Calculated properties

With r2SCAN+rVV10, we obtain for triclinic C6H16Br6N4O4Re in P-1, triclinic a bulk modulus B0 of 17 GPa.

With r2SCAN+rVV10, we obtain for triclinic C14H10N6 in P-1, triclinic a bulk modulus B0 of 14 GPa.